DFT results

Crystal; Symmetry; Theory; Remark; Result
trigonal Zn3Al3Si2TaO14; P321, No. 150; hybrid DFT (HSE06); -; unit cell volume (Z = 1) 245.8 Å³
VGe2; P6222; DFT (r2SCAN); -; "unit cell volume 129.7 Å³; number of formula units Z 3"
cubic GdHf3H8; Pm-3m, No. 221; DFT (r2SCAN); -; unit cell volume (12 atoms) 112.7 Å³
infinite-layer LaNiO2; -; HSEsol; -; volume of the conventional unit cell (Z = 1) 51.00 Å³
monoclinic AuGaGeSe4; C2, No. 5; DFT-PBEsol; -; conventional cell volume (14 atoms) 337.5 Å³
orthorhombic Ta4TiAl3; Fmmm, No. 69; SevenNet-l3i5 (machine-learned potential); -; unit cell volume (32 atoms) 547.5 Å³
tetragonal K2CaGeO4; I-4, No. 82; SevenNet-l3i5 (machine-learned potential); -; "cell volume (Z = 2) 294.0 Å³; volume per atom 18.37 Å³"
hexagonal CaAuAs; P63mc, No. 186; DFT (r2SCAN); doubtful; "conventional cell volume 135.2 Å³; number of formula units Z 2"
Sc2Mo3Si4; Pnma; DFT (r2SCAN); -; "volume of the unit cell 559.4 Å³; number of formula units Z 4"
Zn3S2Se; Imm2; PBEsol+D3(BJ); -; "unit cell volume 241.9 Å³; number of formula units Z 2"
rhombohedral MgCdSb2; R3m, No. 160; r²SCAN+rVV10; -; "cell volume V (hexagonal axes) 388.4 Å³; number of formula units Z 3"
rhombohedral Nd2N; R-3m, No. 166; rev-vdW-DF2; -; "cell volume V (hexagonal axes) 214.5 Å³; number of atoms in the cell 9"
TlPbTeI; R3m; rSCAN; -; unit cell volume (hexagonal axes, 12 atoms) 472.4 Å³
triclinic Cs3RbTlBr5; P1, No. 1; HSE12s; -; "unit cell volume 457.0 Å³; number of atoms in the cell 10; volume per atom 45.70 Å³"
rhombohedral InAlSe2; R3m, No. 160; DFT (r2SCAN); -; "conventional cell volume (hexagonal axes) 279.9 Å³; number of formula units Z 3"
LiCd2GaSe4; I-42m; DFT-PBEsol; -; "volume of the unit cell (16 atoms) 409.0 Å³; volume per atom 25.56 Å³"
monoclinic W2P3; C2/m, No. 12; DFT (r2SCAN); -; unit cell volume (20 atoms) 311.3 Å³
trigonal Ba2AcN2Cl; P-3m1, No. 164; r²SCAN+rVV10; -; conventional cell volume (Z = 1) 149.2 Å³
monoclinic Al5BP6; Cm, No. 8; PET-OMat-S (machine-learned potential); -; unit-cell volume (Z = 2) 458.7 Å³
monoclinic CaVC; C2/m, No. 12; DFT (r2SCAN); -; unit cell volume (12 atoms) 197.8 Å³
Pd3AuInSn; P3m1; DFT (r2SCAN); -; volume of the unit cell (6 atoms) 102.6 Å³
orthorhombic Y2Sc5AlN8; C222, No. 21; DFT-PBEsol; -; "unit cell volume 375.0 Å³; number of formula units Z 2"
rhombohedral Pb2BiTaO6; R-3, No. 148; DFT (LDA); -; unit cell volume (hexagonal axes, 30 atoms) 435.1 Å³
TiMoSiGe; Pmm2; OFR2; -; "volume of the conventional unit cell 121.9 Å³; number of atoms in the cell 8; volume per atom 15.23 Å³"